Computed values

## MoPd (Pmma)
PBEsol+DMFT results
Sommerfeld constant: 4.276 mJ/(mol K²)

## Sc2NiRu (P4/mmm)
DFT (r2SCAN) results
energy above hull (E_hull): 11 meV per atom
E_coh: 5.32 eV atom⁻¹
electronic DOS g(E_F): 0.37 per eV per atom
unrenormalized Sommerfeld coefficient γ_0: 3.44 mJ/(mol K²)
density ρ: 6.51 g/cm^3

## Mg2SnGeAs4 (I-4)
DFT (PBEsol) results
average linear CTE at 300 K: 3.656 ppm/°C
thermodynamic Grüneisen parameter γ_th at 300 K: 0.401
heat capacity C_p at 300 K: 185.92 J/(mol K)
S at 298.15 K: 276.72 J/(mol K)

## AuAlSn (P4/nmm)
DFT (r2SCAN) results
energy above hull (E_hull): 110 meV per atom
E_coh: 3.60 eV atom⁻¹
electronic DOS g(E_F): 0.29 per eV per atom
unrenormalized Sommerfeld coefficient γ_0: 2.07 mJ/(mol K²)
density ρ: 9.45 g/cm^3
ΔE_f with SOC: -0.200 eV atom⁻¹

## HfRhPt6 (P4/mmm)
DFT (r2SCAN) results
energy above hull (E_hull): 59 meV per atom
E_coh: 6.29 eV atom⁻¹
electronic DOS g(E_F): 0.86 per eV per atom
unrenormalized Sommerfeld coefficient γ_0: 16.32 mJ/(mol K²)
density ρ: 19.34 g/cm^3
ΔE_f with SOC: -0.535 eV atom⁻¹

## Nb3Ni4As4 (Pm)
DFT (r2SCAN) results
energy above hull (E_hull): 0.0 meV per atom
E_coh: 5.04 eV atom⁻¹
electronic DOS g(E_F): 0.57 per eV per atom
unrenormalized Sommerfeld coefficient γ_0: 14.7 mJ/(mol K²)
density ρ: 8.23 g/cm^3

## Tl2VBr2Cl4 (C2/m)
r2SCAN+U+rVV10 results
entropy of lattice vibrations at 50 K: 97.2 J/(mol K)
entropy of lattice vibrations at 100 K: 192.6 J/(mol K)
entropy of lattice vibrations at 200 K: 321.3 J/(mol K)
entropy of lattice vibrations at 298 K: 405.0 J/(mol K)
entropy of lattice vibrations at 600 K: 558.0 J/(mol K)
entropy of lattice vibrations at 1000 K: 671.4 J/(mol K)

## K6MgCl8 (Fm-3m)
r2SCAN, harmonic, at constant volume results
r²SCAN-calculated harmonic lattice heat capacity C_v at 298 K: 360 J/(mol K)

## ZnV3O7 (P-1)
r2SCAN+U results
entropy of lattice vibrations at 50 K: 13 J/(mol K)
entropy of lattice vibrations at 100 K: 46 J/(mol K)
entropy of lattice vibrations at 200 K: 124 J/(mol K)
entropy of lattice vibrations at 298 K: 196 J/(mol K)
entropy of lattice vibrations at 600 K: 358 J/(mol K)
entropy of lattice vibrations at 1000 K: 491 J/(mol K)

## EuMgGa3 (I-4m2)
DFT (r2SCAN) results
energy above hull (E_hull): 0.0 meV per atom
E_coh: 2.98 eV atom⁻¹
electronic DOS g(E_F): 0.32 per eV per atom
unrenormalized Sommerfeld coefficient γ_0: 3.80 mJ/(mol K²)
density ρ: 6.09 g/cm^3

## Ca2Au2ZnIn3 (Cm)
DFT (r2SCAN) results
energy above hull (E_hull): 17 meV per atom
E_coh: 3.06 eV atom⁻¹
electronic DOS g(E_F): 0.36 per eV per atom
unrenormalized Sommerfeld coefficient γ_0: 6.72 mJ/(mol K²)
density ρ: 8.13 g/cm^3
ΔE_f with SOC: -0.617 eV atom⁻¹

## Ca8Ag2Si (Cm)
DFT (r2SCAN) results
energy above hull (E_hull): 100 meV per atom
E_coh: 2.64 eV atom⁻¹
electronic DOS g(E_F): 0.63 per eV per atom
unrenormalized Sommerfeld coefficient γ_0: 16.4 mJ/(mol K²)
density ρ: 2.53 g/cm^3

## Co3NiAl6 (Amm2)
PBEsol+DMFT results
Sommerfeld constant: 24.38 mJ/(mol K²)

## La2Ir5P2 (P4/mmm)
DFT (r2SCAN) results
energy above hull (E_hull): 143 meV per atom
E_coh: 6.41 eV atom⁻¹
electronic DOS g(E_F): 0.27 per eV per atom
unrenormalized Sommerfeld coefficient γ_0: 5.67 mJ/(mol K²)
density ρ: 13.68 g/cm^3
ΔE_f with SOC: -0.802 eV atom⁻¹

## Sc2Mn2Fe15 (R-3m)
DFT (r2SCAN) results
energy above hull (E_hull): 86 meV per atom
E_coh: 4.41 eV atom⁻¹
electronic DOS g(E_F): 0.69 per eV per atom
unrenormalized Sommerfeld coefficient γ_0: 30.8 mJ/(mol K²)
density ρ: 6.74 g/cm^3

## ZrNi3As2 (C2/m)
DFT (r2SCAN) results
energy above hull (E_hull): 28 meV per atom
E_coh: 4.85 eV atom⁻¹
electronic DOS g(E_F): 0.49 per eV per atom
unrenormalized Sommerfeld coefficient γ_0: 6.96 mJ/(mol K²)
density ρ: 8.32 g/cm^3